LDA predicts that B1 PbTe has a cell volume of 261.6 Å³ and a number of formula units Z of 4.
r2SCAN+rVV10 predicts that Zr2Si (I4/mcm) has a cell volume of 231.1 Å³ and a number of atoms in the cell of 12.
GGA-PBEsol gives UCu2Si2 (P4/nmm) a cell volume (10 atoms) of 152.0 Å³ and a volume per atom of 15.20 Å³.
PET-OMAD-S (machine-learned potential) predicts that InBi (P4/mmm) has a cell volume (Z = 1) of 56.82 Å³ and a volume per atom of 28.41 Å³.
LDA predicts that cinnabar HgTe has a cell volume of 171.5 Å³ and a number of formula units Z of 3.
r2SCAN+D3(BJ)-ATM predicts that WS2 (P63/mmc) has a cell volume (Z = 2) of 109.2 Å³ and a volume per atom of 18.20 Å³.
r2SCAN+U+rVV10 predicts that Rb2NiCl7 (C2/c) has a cell volume of 1103 Å³ and a number of formula units Z of 4.
r²SCAN predicts that Li2GeF6 (P-31m) has a cell volume (9 atoms) of 86.59 Å³.
AM05 predicts that K2CdSnI6 (R3) has a cell volume (hexagonal axes) of 1291 Å³ and a number of formula units Z of 3.
TM predicts that ZrS (P4/nmm) has a cell volume of 70.66 Å³ and a number of atoms in the cell of 4.
r²SCAN predicts that K2TlAsI6 (R3) has a cell volume (hexagonal axes) of 1331 Å³ and a number of formula units Z of 3.
r2SCAN+rVV10 gives TiTe (P4/nmm) a cell volume of 90.44 Å³ and a number of formula units Z of 2.
GGA-PBEsol gives rhombohedral LaAlO3 (R-3c) a cell volume (hexagonal axes) of 323.8 Å³ and a number of formula units Z of 6.
GGA-PBE predicts that Mg2LuLaFe2 (Pnma) has a cell volume of 513.6 Å³ and a number of atoms in the cell of 24.
rev-vdW-DF2 gives HfPtSe3Te (C2/m) a cell volume of 593.7 Å³ and a number of formula units Z of 4.
GGA-PBEsol predicts that V8MoWAl2 (I4/mmm) has a cell volume (24 atoms) of 328.2 Å³ and a volume per atom of 13.67 Å³.
HSE gives Zr6C4NO (C2/m) a cell volume (Z = 2) of 302.0 Å³.
vdW-DF-C09 gives hexagonal H2CdO2 a cell volume (Z = 1) of 47.64 Å³.
MS-PBEl predicts that Ti3MoAl2 (P-3m1) has a cell volume of 96.45 Å³ and a number of formula units Z of 1.
r2SCAN+D3(BJ) gives HfZrPtSe6 (P3m1) a cell volume of 216.4 Å³ and a number of formula units Z of 1.
r2SCAN+rVV10 predicts that La2CuNi2 (Immm) has a cell volume of 192.3 Å³, a number of formula units Z of 2 and a volume per atom of 19.23 Å³.
r²SCAN predicts that BiCrTeO6 (P-31c) has a cell volume (18 atoms) of 231.3 Å³.
PET-MAD-S 1.6+D3(BJ) (machine-learned potential) predicts that Mg2STe (R3m) has a cell volume (hexagonal axes) of 327.3 Å³, a number of formula units Z of 3 and a volume per atom of 27.27 Å³.
GGA-PBE gives Cd5Se2Te3 (R-3m) a cell volume (hexagonal axes) of 806.0 Å³ and a number of atoms in the cell of 30.